At the r²SCAN level, TiVN (No. 129) shows an energy above hull of 0.0 meV/atom, a cohesive energy of 6.06 eV/atom, a states at Fermi level of 0.43 per eV per atom, an unenhanced Sommerfeld coefficient of 3.06 mJ/(mol K²) and a density of 5.69 g/cm³.

At the r²SCAN level, crystalline PdAl shows a volume change on forming from the elements of -6.68 %, a heat of formation of -180.16 kJ/mol, an energy above competing phases of -19.44 kJ/mol, a Young's modulus of 191.500 GPa, a bulk modulus of 165.4 GPa and a shear modulus of 73.2 GPa.

At the r²SCAN level, V3GaC (Cmcm) shows a vibrational entropy (50 K) of 4.5 J/(mol K), a vibrational entropy (100 K) of 23.5 J/(mol K), a vibrational entropy (200 K) of 69.5 J/(mol K), a vibrational entropy (298 K) of 106.5 J/(mol K), a vibrational entropy (600 K) of 183.5 J/(mol K) and a vibrational entropy (1000 K) of 244.5 J/(mol K).

According to GGA-PBEsol, TiRu3 (No. 221) has a lowest optical phonon at the zone centre (negative if imaginary) of 142.7 cm⁻¹, a mean linear thermal expansion coefficient at 300 K of 9.570 10⁻⁶/K, a mean Grüneisen parameter at 300 K of 2.675, a heat capacity at constant pressure at 300 K of 100.44 J/(mol K) and an entropy at 298.15 K of 139.48 J/(mol K).

According to r²SCAN, VCrP2 (No. 164) has an energy above hull of 0.0 meV/atom, a cohesive energy of 4.48 eV/atom, a states at Fermi level of 0.16 per eV per atom, an unenhanced Sommerfeld coefficient of 1.48 mJ/(mol K²) and a density of 4.84 g/cm³.

According to PBEsol+DMFT at 600 K with a fixed double counting, Zr2TiN (No. 71) has a magnetic ions' share of the states at the poorer edge of the gap by DMFT, taken as 0 if there is no gap or a wide band sets it of 0.00 % and an electronic heat capacity coefficient by DMFT of 7.80 mJ/(mol K²).

According to r²SCAN, Fe73B22C5 glass (remark: a learned potential made the glass) has a vibrational entropy at 300 K of 2.81 k_B per atom and a zero-point energy of 52.8 meV/atom.

At the r2SCAN+rVV10 level, MgTe (magnesium telluride) (No. 136) shows a vibrational entropy (50 K) of 15.0 J/(mol K), a vibrational entropy (100 K) of 32.6 J/(mol K), a vibrational entropy (200 K) of 59.4 J/(mol K), a vibrational entropy (298 K) of 77.6 J/(mol K), a vibrational entropy (600 K) of 111.2 J/(mol K) and a vibrational entropy (1000 K) of 136.6 J/(mol K). Experiment gives MgTe (phase not stated) a standard entropy of 74.48 J/(mol K) (298.15 K).

According to PBEsol+DMFT, Hf2ZrVN4 (Pmm2) has an electronic heat capacity coefficient γ of 13.896 mJ/(mol K²).

At the PBEsol+DMFT level, Ti3Co2Ir3 (No. 189) (uniaxially strained by -3.6% along [0001]) shows an electronic heat capacity coefficient γ of 23.000 mJ/(mol K²).

According to r2SCAN, quasi-harmonic to first order, at constant pressure, with the electrons' part, if any, calcite lutetium orthoborate (LuBO3) (No. 167) has a heat capacity at constant pressure at 300 K by r2SCAN of 81.5 J/(mol K).

According to r2SCAN+U, Ni2FeRhO6 (R3) has a vibrational entropy (50 K) of 5 J/(mol K), a vibrational entropy (100 K) of 30 J/(mol K), a vibrational entropy (200 K) of 102 J/(mol K), a vibrational entropy (298 K) of 170 J/(mol K), a vibrational entropy (600 K) of 320 J/(mol K) and a vibrational entropy (1000 K) of 442 J/(mol K).

According to r2SCAN, quasi-harmonic to first order, at constant pressure, with the electrons' part, if any, Ti2TaC3 (Immm) has a heat capacity at constant pressure at 300 K by r2SCAN of 107.4 J/(mol K).

According to r2SCAN+rVV10, Hf0.62La0.25Zr0.13O1.12N0.503 glass (remark: a learned potential made the glass) has a vibrational entropy at 300 K of 2.66 k_B per atom and a zero-point energy of 63.0 meV/atom.

At the r2SCAN+rVV10 level, Ge18P7Te75 glass (remark: a learned potential made the glass) shows a vibrational entropy at 300 K of 5.70 k_B per atom and a zero-point energy of 20.9 meV/atom.

According to r²SCAN, CaY2Zn3 (No. 123) has an energy above hull of 12 meV/atom, a cohesive energy of 2.80 eV/atom, a states at Fermi level of 0.70 per eV per atom, an unenhanced Sommerfeld coefficient of 9.84 mJ/(mol K²) and a density of 4.94 g/cm³.

At the r²SCAN level, W2Ru3Os3 (No. 6) shows an energy above hull of 0.0 meV/atom, a cohesive energy of 7.45 eV/atom, a states at Fermi level of 0.88 per eV per atom, an unenhanced Sommerfeld coefficient of 16.64 mJ/(mol K²), a density of 18.08 g/cm³ and a formation energy with spin-orbit coupling of -0.056 eV/atom.

At the r²SCAN level, Th2Au (No. 140) shows an energy above hull of 0.0 meV/atom, a cohesive energy of 5.56 eV/atom, a states at Fermi level of 1.14 per eV per atom, an unenhanced Sommerfeld coefficient of 8.10 mJ/(mol K²), a density of 13.08 g/cm³ and a formation energy with spin-orbit coupling of -0.492 eV/atom.

At the PBEsol+DMFT level, VP4 (C2/c) (-2.4% biaxial strain in the (100) plane, other dimensions held) shows an electronic heat capacity coefficient γ of 7.305 mJ/(mol K²).

At the r²SCAN level, Ca2Ni12Cu5 (No. 166) shows an energy above hull of 59 meV/atom, a cohesive energy of 4.19 eV/atom, a states at Fermi level of 1.14 per eV per atom, an unenhanced Sommerfeld coefficient of 50.9 mJ/(mol K²) and a density of 7.64 g/cm³.

At the r2SCAN+rVV10 level, amorphous As47Ge9Te44 (remark: a learned potential made the glass) shows a vibrational entropy at 300 K of 5.32 k_B per atom and a zero-point energy of 23.2 meV/atom.

According to r²SCAN, LaOsGeSi (P21/m) has an energy above hull of 0.0 meV/atom, a cohesive energy of 5.95 eV/atom, a states at Fermi level of 0.37 per eV per atom, an unenhanced Sommerfeld coefficient of 3.48 mJ/(mol K²), a density of 8.98 g/cm³ and a formation energy with spin-orbit coupling of -0.790 eV/atom.

At the r2SCAN+rVV10 level, MnIrSb6 (No. 12) shows an energy above hull of 50 meV/atom, a cohesive energy of 3.68 eV/atom, a states at Fermi level of 0.33 per eV per atom, an unenhanced Sommerfeld coefficient of 6.16 mJ/(mol K²), a density of 7.91 g/cm³ and a formation energy with spin-orbit coupling of -0.197 eV/atom.

According to r²SCAN, CaCuGa5 (No. 123) has an energy above hull of 121 meV/atom, a cohesive energy of 3.10 eV/atom, a states at Fermi level of 0.35 per eV per atom, an unenhanced Sommerfeld coefficient of 5.81 mJ/(mol K²) and a density of 5.96 g/cm³.